Simulation summary

Ca2Ir3AuGa4 (P-4m2, #115)
functional: r²SCAN
remark: metallic, and in good metals electrons carry most of the heat
K/G: 3.64
longitudinal speed of sound: 4.07 km s⁻¹
speed of sound (transverse waves): 1.82 km s⁻¹
average sound speed v_avg: 2.06 km s⁻¹
Debye temperature: 232 K
minimum lattice thermal conductivity κ_min: 0.62 W/(m·K)

Sr2MgAu4Ga3 (P-4m2, #115)
functional: r²SCAN
remark: metallic, and in good metals electrons carry most of the heat
K/G: 3.72
longitudinal speed of sound: 3.28 km s⁻¹
speed of sound (transverse waves): 1.46 km s⁻¹
average sound speed v_avg: 1.64 km s⁻¹
Debye temperature: 175 K
minimum lattice thermal conductivity κ_min: 0.44 W/(m·K)

Co3PdGa4 (Pmmm)
functional: r²SCAN
remark: metallic, and in good metals electrons carry most of the heat
K/G: 2.40
longitudinal speed of sound: 5.33 km s⁻¹
speed of sound (transverse waves): 2.76 km s⁻¹
average sound speed v_avg: 3.09 km s⁻¹
Debye temperature: 396 K
minimum lattice thermal conductivity κ_min: 1.1 W/(m·K)

CaZnO2 (Pnma, #62)
functional: r²SCAN
K/G: 1.71
longitudinal speed of sound: 6.35 km s⁻¹
speed of sound (transverse waves): 3.64 km s⁻¹
average sound speed v_avg: 4.04 km s⁻¹
Debye temperature: 527 K
minimum lattice thermal conductivity κ_min: 1.5 W/(m·K)

Ba2AgF8 (Immm, #71)
functional: r²SCAN
K/G: 2.31
longitudinal speed of sound: 3.80 km s⁻¹
speed of sound (transverse waves): 1.99 km s⁻¹
average sound speed v_avg: 2.23 km s⁻¹
Debye temperature: 267 K
minimum lattice thermal conductivity κ_min: 0.70 W/(m·K)

TiTa2W (P4/mmm)
functional: r²SCAN
remark: metallic, and in good metals electrons carry most of the heat
K/G: 2.76
longitudinal speed of sound: 4.51 km s⁻¹
speed of sound (transverse waves): 2.23 km s⁻¹
average sound speed v_avg: 2.50 km s⁻¹
Debye temperature: 289 K
minimum lattice thermal conductivity κ_min: 0.75 W/(m·K)

BaPdAl (P4/nmm, #129)
functional: r2SCAN+rVV10
remark: metallic, and in good metals electrons carry most of the heat
K/G: 1.68
longitudinal speed of sound: 2.47 km s⁻¹
speed of sound (transverse waves): 1.42 km s⁻¹
average sound speed v_avg: 1.58 km s⁻¹
Debye temperature: 156 K
minimum lattice thermal conductivity κ_min: 0.33 W/(m·K)

Ba8As5S (I-4)
functional: r2SCAN+rVV10
remark: metallic, and in good metals electrons carry most of the heat
K/G: 1.90
longitudinal speed of sound: 3.38 km s⁻¹
speed of sound (transverse waves): 1.88 km s⁻¹
average sound speed v_avg: 2.09 km s⁻¹
Debye temperature: 192 K
minimum lattice thermal conductivity κ_min: 0.38 W/(m·K)

LaIrAl11 (C2/m, #12)
functional: r²SCAN
remark: metallic, and in good metals electrons carry most of the heat
K/G: 2.00
longitudinal speed of sound: 5.89 km s⁻¹
speed of sound (transverse waves): 3.23 km s⁻¹
average sound speed v_avg: 3.60 km s⁻¹
Debye temperature: 416 K
minimum lattice thermal conductivity κ_min: 1.0 W/(m·K)

CsYMo2O8 (P2/c, #13)
functional: r²SCAN
K/G: 2.49
longitudinal speed of sound: 3.58 km s⁻¹
speed of sound (transverse waves): 1.83 km s⁻¹
average sound speed v_avg: 2.05 km s⁻¹
Debye temperature: 242 K
minimum lattice thermal conductivity κ_min: 0.63 W/(m·K)

Ca4PtO6 (R-3c, #167)
functional: r²SCAN
K/G: 2.14
longitudinal speed of sound: 6.04 km s⁻¹
speed of sound (transverse waves): 3.24 km s⁻¹
average sound speed v_avg: 3.62 km s⁻¹
Debye temperature: 461 K
minimum lattice thermal conductivity κ_min: 1.3 W/(m·K)

C12H16Cl2N2Si (P-1, #2)
functional: r2SCAN+rVV10
K/G: 2.12
longitudinal speed of sound: 3.83 km s⁻¹
speed of sound (transverse waves): 2.06 km s⁻¹
average sound speed v_avg: 2.30 km s⁻¹
Debye temperature: 321 K
minimum lattice thermal conductivity κ_min: 0.97 W/(m·K)

Mn2FeAuN (P4/mmm, #123)
functional: r²SCAN
remark: metallic, and in good metals electrons carry most of the heat
K/G: 2.21
longitudinal speed of sound: 5.15 km s⁻¹
speed of sound (transverse waves): 2.73 km s⁻¹
average sound speed v_avg: 3.06 km s⁻¹
Debye temperature: 392 K
minimum lattice thermal conductivity κ_min: 1.1 W/(m·K)

CaLa11 (P6/mmm)
functional: r²SCAN
K/G: 1.59
longitudinal speed of sound: 2.77 km s⁻¹
speed of sound (transverse waves): 1.62 km s⁻¹
average sound speed v_avg: 1.80 km s⁻¹
Debye temperature: 159 K
minimum lattice thermal conductivity κ_min: 0.30 W/(m·K)

LaAl8 (I4/mmm, #139)
functional: r²SCAN
remark: metallic, and in good metals electrons carry most of the heat
K/G: 2.66
longitudinal speed of sound: 5.32 km s⁻¹
speed of sound (transverse waves): 2.66 km s⁻¹
average sound speed v_avg: 2.99 km s⁻¹
Debye temperature: 334 K
minimum lattice thermal conductivity κ_min: 0.84 W/(m·K)

La6Co2Ni (P-31m, #162)
functional: r2SCAN+rVV10
remark: metallic, and in good metals electrons carry most of the heat
K/G: 2.91
longitudinal speed of sound: 2.26 km s⁻¹
speed of sound (transverse waves): 1.10 km s⁻¹
average sound speed v_avg: 1.23 km s⁻¹
Debye temperature: 117 K
minimum lattice thermal conductivity κ_min: 0.25 W/(m·K)

glaserite-type Na2BaMg(PO4)2 (P-3m1, #164)
functional: r²SCAN
K/G: 1.77
longitudinal speed of sound: 6.40 km s⁻¹
speed of sound (transverse waves): 3.63 km s⁻¹
average sound speed v_avg: 4.04 km s⁻¹
Debye temperature: 522 K
minimum lattice thermal conductivity κ_min: 1.4 W/(m·K)

Li3BP2O8 (P-1)
functional: r²SCAN
K/G: 1.93
longitudinal speed of sound: 6.73 km s⁻¹
speed of sound (transverse waves): 3.72 km s⁻¹
average sound speed v_avg: 4.15 km s⁻¹
Debye temperature: 574 K
minimum lattice thermal conductivity κ_min: 1.7 W/(m·K)

MgGa2Te2Se2 (C2, #5)
functional: r2SCAN+rVV10
K/G: 1.89
longitudinal speed of sound: 3.59 km s⁻¹
speed of sound (transverse waves): 2.00 km s⁻¹
average sound speed v_avg: 2.23 km s⁻¹
Debye temperature: 217 K
minimum lattice thermal conductivity κ_min: 0.45 W/(m·K)

Ca2LaZn3 (P4/mmm)
functional: r²SCAN
remark: metallic, and in good metals electrons carry most of the heat
K/G: 1.77
longitudinal speed of sound: 3.86 km s⁻¹
speed of sound (transverse waves): 2.19 km s⁻¹
average sound speed v_avg: 2.44 km s⁻¹
Debye temperature: 248 K
minimum lattice thermal conductivity κ_min: 0.53 W/(m·K)

NaLi3GeO4 (I4_1/a, #88)
functional: r²SCAN
K/G: 1.91
longitudinal speed of sound: 5.96 km s⁻¹
speed of sound (transverse waves): 3.31 km s⁻¹
average sound speed v_avg: 3.69 km s⁻¹
Debye temperature: 498 K
minimum lattice thermal conductivity κ_min: 1.4 W/(m·K)

Rb2NiAs2 (Cmcm, #63)
functional: r2SCAN+rVV10
K/G: 1.87
longitudinal speed of sound: 3.08 km s⁻¹
speed of sound (transverse waves): 1.72 km s⁻¹
average sound speed v_avg: 1.92 km s⁻¹
Debye temperature: 187 K
minimum lattice thermal conductivity κ_min: 0.39 W/(m·K)

CaCu2ZnGa (Imm2)
functional: r²SCAN
remark: metallic, and in good metals electrons carry most of the heat
K/G: 4.62
longitudinal speed of sound: 4.12 km s⁻¹
speed of sound (transverse waves): 1.69 km s⁻¹
average sound speed v_avg: 1.91 km s⁻¹
Debye temperature: 219 K
minimum lattice thermal conductivity κ_min: 0.62 W/(m·K)

CaLa5Se8 (I-4, #82)
functional: r2SCAN+rVV10
remark: metallic, and in good metals electrons carry most of the heat
K/G: 2.08
longitudinal speed of sound: 4.21 km s⁻¹
speed of sound (transverse waves): 2.28 km s⁻¹
average sound speed v_avg: 2.55 km s⁻¹
Debye temperature: 255 K
minimum lattice thermal conductivity κ_min: 0.55 W/(m·K)

Rb2Zn5Sb4 (Cmcm)
functional: r2SCAN+rVV10
K/G: 1.69
longitudinal speed of sound: 3.55 km s⁻¹
speed of sound (transverse waves): 2.04 km s⁻¹
average sound speed v_avg: 2.27 km s⁻¹
Debye temperature: 227 K
minimum lattice thermal conductivity κ_min: 0.48 W/(m·K)

CuSi3P4 (Fmm2, #42)
functional: r²SCAN
remark: metallic, and in good metals electrons carry most of the heat
K/G: 2.08
longitudinal speed of sound: 7.19 km s⁻¹
speed of sound (transverse waves): 3.89 km s⁻¹
average sound speed v_avg: 4.35 km s⁻¹
Debye temperature: 495 K
minimum lattice thermal conductivity κ_min: 1.2 W/(m·K)

TiCoNiIr (Pmmm)
functional: r²SCAN
remark: metallic, and in good metals electrons carry most of the heat
K/G: 1.91
longitudinal speed of sound: 5.70 km s⁻¹
speed of sound (transverse waves): 3.17 km s⁻¹
average sound speed v_avg: 3.53 km s⁻¹
Debye temperature: 451 K
minimum lattice thermal conductivity κ_min: 1.2 W/(m·K)

SrIrPdGa2 (P4/nmm, #129)
functional: r²SCAN
remark: metallic, and in good metals electrons carry most of the heat
K/G: 5.05
longitudinal speed of sound: 3.88 km s⁻¹
speed of sound (transverse waves): 1.54 km s⁻¹
average sound speed v_avg: 1.74 km s⁻¹
Debye temperature: 193 K
minimum lattice thermal conductivity κ_min: 0.54 W/(m·K)

Ta3S5 (P1, #1)
functional: r²SCAN
remark: metallic, and in good metals electrons carry most of the heat
K/G: 1.44
longitudinal speed of sound: 4.84 km s⁻¹
speed of sound (transverse waves): 2.91 km s⁻¹
average sound speed v_avg: 3.22 km s⁻¹
Debye temperature: 364 K
minimum lattice thermal conductivity κ_min: 0.86 W/(m·K)

TiTeS (R-3m, #166)
functional: r2SCAN+rVV10
remark: metallic, and in good metals electrons carry most of the heat
K/G: 1.66
longitudinal speed of sound: 3.48 km s⁻¹
speed of sound (transverse waves): 2.01 km s⁻¹
average sound speed v_avg: 2.23 km s⁻¹
Debye temperature: 231 K
minimum lattice thermal conductivity κ_min: 0.51 W/(m·K)

Sc3Hf (Pmm2, #25)
functional: r²SCAN
remark: metallic, and in good metals electrons carry most of the heat
K/G: 1.67
longitudinal speed of sound: 4.71 km s⁻¹
speed of sound (transverse waves): 2.72 km s⁻¹
average sound speed v_avg: 3.02 km s⁻¹
Debye temperature: 312 K
minimum lattice thermal conductivity κ_min: 0.68 W/(m·K)

Sr2Ni3CuP4 (P-4m2, #115)
functional: r²SCAN
remark: metallic, and in good metals electrons carry most of the heat
K/G: 1.73
longitudinal speed of sound: 5.76 km s⁻¹
speed of sound (transverse waves): 3.29 km s⁻¹
average sound speed v_avg: 3.66 km s⁻¹
Debye temperature: 435 K
minimum lattice thermal conductivity κ_min: 1.1 W/(m·K)